Calculations on LiSr₃As₂H in Pnma, no. 62 with DFT-r2SCAN yield a Cv (T = 50 K) of 57.4 J/(mol K), a Cv (T = 100 K) of 104.3 J/(mol K), a Cv (T = 200 K) of 135.1 J/(mol K), a Cv (T = 298 K) of 149.1 J/(mol K), a Cv (T = 600 K) of 165.2 J/(mol K) and a Cv (T = 1000 K) of 170.8 J/(mol K).

Calculations on HfTi₂Te₆ in P-31m, no. 162 with PBEsol+DMFT yield a γel of 10.197 mJ/(mol K²).

With r2SCAN, quasi-harmonic to first order, at constant pressure, with the electrons' part, if any, we obtain for Mg₂Co₅B₄ in Fmmm, no. 69 a heat capacity at constant pressure at room temperature (r2SCAN) of 219 J/(mol K).

With PBEsol+DMFT, we obtain for Ca2AgCuS4 in C2/m a γel of 0.672 mJ/(mol K²).

Calculations on Rh₂TiIn in Fm-3m, no. 225 with DFT-r2SCAN yield an energy above the ground-state hull of 31 meV per atom, a cohesive energy (E_coh) of 5.23 eV atom⁻¹, a N(EF) of 0.84 per eV per atom, a bare electronic specific heat coefficient γ of 7.96 mJ/(mol K²) and a crystallographic density Dx of 9.86 g/cm³.

Calculations on TlCoPaS₃ in Cmcm, no. 63 with DFT-r2SCAN yield a vibrational contribution to the entropy at 50 K of 46.8 J/(mol K), a vibrational contribution to the entropy at 100 K of 98.4 J/(mol K), a vibrational contribution to the entropy at 200 K of 177.0 J/(mol K), a vibrational contribution to the entropy at 298 K of 231.0 J/(mol K), a vibrational contribution to the entropy at 600 K of 331.8 J/(mol K) and a vibrational contribution to the entropy at 1000 K of 407.4 J/(mol K).

With DFT-r2SCAN, we obtain for Zr6AsS2 in Pnnm an energy above the ground-state hull of 0.0 meV per atom, a cohesive energy (E_coh) of 5.97 eV atom⁻¹, a N(EF) of 0.65 per eV per atom, a bare electronic specific heat coefficient γ of 13.86 mJ/(mol K²) and a crystallographic density Dx of 6.59 g/cm³.

Calculations on NbVW14 in Cmmm with DFT-r2SCAN yield an energy above the ground-state hull of 10 meV per atom, a cohesive energy (E_coh) of 7.70 eV atom⁻¹, a N(EF) of 0.37 per eV per atom, a bare electronic specific heat coefficient γ of 13.9 mJ/(mol K²), a crystallographic density Dx of 17.79 g/cm³ and an E_form (SOC) of -0.034 eV atom⁻¹.

Calculations on HoCo₃B₂ in P6/mmm, no. 191 (+3% uniaxial deformation along [11-20], cell otherwise fixed) with PBEsol+DMFT yield a γel of 9.462 mJ/(mol K²).

Calculations on Ba₂PbPaS₆ in P2₁/c, no. 14 with r2SCAN+rVV10 yield an energy above the ground-state hull of 53 meV per atom, a cohesive energy (E_coh) of 5.04 eV atom⁻¹, a N(EF) of 0.42 per eV per atom, a bare electronic specific heat coefficient γ of 9.9 mJ/(mol K²), a crystallographic density Dx of 5.38 g/cm³ and an E_form (SOC) of -1.739 eV atom⁻¹.

Calculations on Mo₃TeS₈ in R-3m, no. 166 with PBEsol+DMFT yield a γel of 66.91 mJ/(mol K²).

Calculations on InTi₄N₃ in P6₃/mmc, no. 194 with DFT-r2SCAN yield an energy above the ground-state hull of 0.0 meV per atom, a cohesive energy (E_coh) of 6.03 eV atom⁻¹, a N(EF) of 0.23 per eV per atom, a bare electronic specific heat coefficient γ of 4.32 mJ/(mol K²) and a crystallographic density Dx of 6.12 g/cm³.

With DFT-r2SCAN, we obtain for SrPdAuGa2 in P4/nmm an energy above the ground-state hull of 0.0 meV per atom, a cohesive energy (E_coh) of 3.71 eV atom⁻¹, a N(EF) of 0.39 per eV per atom, a bare electronic specific heat coefficient γ of 4.55 mJ/(mol K²), a crystallographic density Dx of 8.52 g/cm³ and an E_form (SOC) of -0.724 eV atom⁻¹.

Calculations on Fr₂MnI₆ in Fm-3m, no. 225 with r2SCAN+U+rVV10 yield an energy above the ground-state hull of 74 meV per atom, a N(EF) of 0.56 per eV per atom, a bare electronic specific heat coefficient γ of 11.88 mJ/(mol K²), a crystallographic density Dx of 5.65 g/cm³ and an E_form (SOC) of -1.033 eV atom⁻¹.

Calculations on Heusler Co₂HfSn in Fm-3m, no. 225 with DFT-r2SCAN yield a Cv (T = 50 K) of 24.0 J/(mol K), a Cv (T = 100 K) of 63.2 J/(mol K), a Cv (T = 200 K) of 88.0 J/(mol K), a Cv (T = 298 K) of 94.4 J/(mol K), a Cv (T = 600 K) of 98.4 J/(mol K) and a Cv (T = 1000 K) of 99.2 J/(mol K).

With DFT-r2SCAN, we obtain for LaCuO₃ in Ama2, no. 40 a Cv (T = 50 K) of 16.0 J/(mol K), a Cv (T = 100 K) of 43.0 J/(mol K), a Cv (T = 200 K) of 80.0 J/(mol K), a Cv (T = 298 K) of 98.5 J/(mol K), a Cv (T = 600 K) of 117.0 J/(mol K) and a Cv (T = 1000 K) of 122.0 J/(mol K).

With DFT-r2SCAN, we obtain for Li2Cu2O(SO4)2 in P42 a vibrational contribution to the entropy at 50 K of 21 J/(mol K), a vibrational contribution to the entropy at 100 K of 74 J/(mol K), a vibrational contribution to the entropy at 200 K of 178 J/(mol K), a vibrational contribution to the entropy at 298 K of 268 J/(mol K), a vibrational contribution to the entropy at 600 K of 472 J/(mol K) and a vibrational contribution to the entropy at 1000 K of 646 J/(mol K).

Calculations on TiFeIrGa in F-43m, no. 216 with DFT-r2SCAN yield a Cv (T = 50 K) of 16.0 J/(mol K), a Cv (T = 100 K) of 51.6 J/(mol K), a Cv (T = 200 K) of 82.4 J/(mol K), a Cv (T = 298 K) of 91.2 J/(mol K), a Cv (T = 600 K) of 97.6 J/(mol K) and a Cv (T = 1000 K) of 98.8 J/(mol K).

Calculations on Sc₂Co₃Ga in R-3m, no. 166 with PBEsol+DMFT yield a γel of 19.500 mJ/(mol K²).

With r2SCAN+rVV10, we obtain for ZnC₄N₂S₄O₈F₁₂ in P2₁/c, no. 14 a vibrational contribution to the entropy at 50 K of 87 J/(mol K), a vibrational contribution to the entropy at 100 K of 211 J/(mol K), a vibrational contribution to the entropy at 200 K of 422 J/(mol K), a vibrational contribution to the entropy at 298 K of 592 J/(mol K), a vibrational contribution to the entropy at 600 K of 989 J/(mol K) and a vibrational contribution to the entropy at 1000 K of 1339 J/(mol K).

With DFT-r2SCAN, we obtain for HfV3Ga2N2 in P3m1 an energy above the ground-state hull of 106 meV per atom, a cohesive energy (E_coh) of 5.35 eV atom⁻¹, a N(EF) of 0.55 per eV per atom, a bare electronic specific heat coefficient γ of 10.32 mJ/(mol K²), a crystallographic density Dx of 8.18 g/cm³ and an E_form (SOC) of -0.898 eV atom⁻¹.

With PBEsol+DMFT, we obtain for Co2NiGe2 in R3m a γel of 7.705 mJ/(mol K²).

Calculations on BiAlS3 in P21/m with DFT-PBEsol yield a lowest optical phonon frequency at Γ (imaginary shown as negative) of 43.14 1/cm, an ε∞ (isotropic average) of 9.107, a directionally averaged linear coefficient of thermal expansion (CTE) at room temperature of 9.237 ×10⁻⁶ K⁻¹, a Grüneisen parameter at room temperature of 0.696, a heat capacity at room temperature under constant pressure of 113.75 J/(mol K) and an entropy at 298.15 K of 154.85 J/(mol K).

With DFT-r2SCAN, we obtain for UNi₅Ge₃ in Pnma, no. 62 an energy above the ground-state hull of 10 meV per atom, a cohesive energy (E_coh) of 4.88 eV atom⁻¹, a N(EF) of 0.70 per eV per atom, a bare electronic specific heat coefficient γ of 14.85 mJ/(mol K²), a crystallographic density Dx of 9.98 g/cm³ and an E_form (SOC) of -0.400 eV atom⁻¹.

With DFT-r2SCAN, we obtain for Cu₂Ge₂AsP₃ in C2, no. 5 a vibrational contribution to the entropy at 50 K of 23.2 J/(mol K), a vibrational contribution to the entropy at 100 K of 73.6 J/(mol K), a vibrational contribution to the entropy at 200 K of 165.6 J/(mol K), a vibrational contribution to the entropy at 298 K of 233.6 J/(mol K), a vibrational contribution to the entropy at 600 K of 365.6 J/(mol K) and a vibrational contribution to the entropy at 1000 K of 465.6 J/(mol K).

Calculations on Pt₂SnGe in Pmmn, no. 59 with DFT-r2SCAN yield an energy above the ground-state hull of 19 meV per atom, a cohesive energy (E_coh) of 5.15 eV atom⁻¹, a N(EF) of 0.33 per eV per atom, a bare electronic specific heat coefficient γ of 3.12 mJ/(mol K²), a crystallographic density Dx of 12.94 g/cm³ and an E_form (SOC) of -0.488 eV atom⁻¹.

Calculations on Mg3Zn4 in P63/m with DFT-r2SCAN yield an energy above the ground-state hull of 99 meV per atom, a cohesive energy (E_coh) of 1.62 eV atom⁻¹, a N(EF) of 0.24 per eV per atom, a bare electronic specific heat coefficient γ of 3.99 mJ/(mol K²) and a crystallographic density Dx of 4.68 g/cm³.

With PBEsol+DMFT, we obtain for MnFeB₈ in P2/m, no. 10 a γel of 15.58 mJ/(mol K²).

With DFT-r2SCAN, we obtain for Ba₂Si in Fm-3m, no. 225 a Cv (T = 50 K) of 42.6 J/(mol K), a Cv (T = 100 K) of 61.8 J/(mol K), a Cv (T = 200 K) of 71.1 J/(mol K), a Cv (T = 298 K) of 72.9 J/(mol K), a Cv (T = 600 K) of 74.4 J/(mol K) and a Cv (T = 1000 K) of 74.7 J/(mol K).

With DFT-r2SCAN, we obtain for LaRhAsN in P4/nmm, no. 129 an energy above the ground-state hull of 0.0 meV per atom, a cohesive energy (E_coh) of 5.34 eV atom⁻¹, a N(EF) of 0.37 per eV per atom, a bare electronic specific heat coefficient γ of 3.48 mJ/(mol K²) and a crystallographic density Dx of 8.04 g/cm³.

With r2SCAN+U, we obtain for KLiMnO₂ in C2/m, no. 12 a vibrational contribution to the entropy at 50 K of 9.0 J/(mol K), a vibrational contribution to the entropy at 100 K of 32.0 J/(mol K), a vibrational contribution to the entropy at 200 K of 78.0 J/(mol K), a vibrational contribution to the entropy at 298 K of 115.5 J/(mol K), a vibrational contribution to the entropy at 600 K of 193.5 J/(mol K) and a vibrational contribution to the entropy at 1000 K of 255.0 J/(mol K).

In experiments on MgV2O6 (C2/m), the heat capacity is 156.35 J/(mol K) (298 K). With DFT-r2SCAN, we obtain for MgV₂O₆ in Amm2, no. 38 a Cv (T = 50 K) of 27.9 J/(mol K), a Cv (T = 100 K) of 63.9 J/(mol K), a Cv (T = 200 K) of 123.3 J/(mol K), a Cv (T = 298 K) of 158.4 J/(mol K), a Cv (T = 600 K) of 201.6 J/(mol K) and a Cv (T = 1000 K) of 215.1 J/(mol K).